Simulation summary

Formula & Symmetry & Method & Result \\
\hline
HfGeN$_2$ & P4/mmm & DFT-PBEsol & conventional cell volume (4 atoms) 46.17 Å³ \\
ordered GeS$_{0.5}$Te$_{0.5}$ & Cm & DFT (LDA) & unit cell volume (8 atoms) 179.6 Å³ \\